Computed values

According to r2SCAN meta-GGA, the CrB-type LaGa (010) surface (La-terminated, with Ga beneath) has a direction-averaged surface stress (tensile positive) of 1.0 N/m.

According to r2SCAN+rVV10, rhombohedral RbK2Au3As2 (rubidium potassium gold arsenide) (space group No. 166) has a mean atomic volume of 27.3 Å³/atom.

According to r2SCAN+rVV10, K2NaBP2 (space group C2/m) has a specific heat at constant volume at 298 K of 0.756 kJ/(kg K).

Measurements on InVO4 (CrVO4-type, Cmcm) find a bulk modulus of 69 GPa. At the r2SCAN meta-GGA level, monoclinic indium vanadate (space group No. 12) shows a pressure coefficient dω/dp of the highest optical phonon of 5.8 cm-1/GPa, a Grüneisen parameter γi of the highest-wavenumber mode of 0.79, a smallest Gruneisen parameter of phonon modes at 50 cm-1 and above of -12.3 and a bulk modulus of elasticity of 132 GPa.

At the vdW-DF-cx level, Cd_Al (next to 10 Al and 3 Co) in hexagonal Co2Al5 intermetallic (space group No. 194) (substituted fraction x = 1/20) shows a mean density of states in a window of roughly ±0.4 eV centred on EF of 0.371 states/eV per atom.

At the SCAN+rVV10 level, rhombohedral CsKBrI (space group No. 160) (+1% uniaxial strain parallel to [0001]) shows a strain energy Es of 0.137 meV per atom and a longitudinal stress in uniaxial tension (+) or compression (−) of 0.106 GPa.

According to r2SCAN meta-GGA, Ba2Pd4AgGa3 (space group P-4m2) (remark: metallic, and in good metals electrons carry most of the heat) has a K/G of 4.42, a longitudinal wave velocity of 3.57 km s⁻¹, a transverse wave speed cT of 1.49 km s⁻¹, an average sound velocity of 1.69 km s⁻¹, a T_Debye of 180 K and a minimum lattice thermal conductivity of 0.47 W/(m·K).

At the r2SCAN meta-GGA level, BaCaMg (space group Imma) shows a shortest Ca–Mg distance of 3.53 Å and a shortest Ba–Mg distance of 3.93 Å.

At the r2SCAN+rVV10 level, trigonal platinum dibismuthide (space group No. 157) shows an average QTAIM charge of Pt of -0.84 e and an average QTAIM charge of Bi of 0.42 e.

According to r2SCAN with HSE06 band edges, La_Ca in orthorhombic perovskite calcium hafnium sulfide (at the defect's most favorable μ limit) has an E_f(q = +1, EF = E_VBM) of -2.17 eV and an E_f(q = 0, EF = E_VBM) of 0.17 eV.

At the MGGAC level, monoclinic Hf2TeOH2Br2 (space group No. 6) (remark: doubtful) shows a hole conductivity effective mass (directional harmonic mean) of 0.960 mₑ.

At the HSE06 hybrid DFT level, tetragonal Sc2UO6 (scandium uranium oxide) (space group No. 136) shows a calculated smallest valence-to-conduction band separation at the same k-point of 3.85 eV, a calculated E_gap with SO coupling of 3.56 eV and a calculated Eg^dir (with SOC) of 3.63 eV.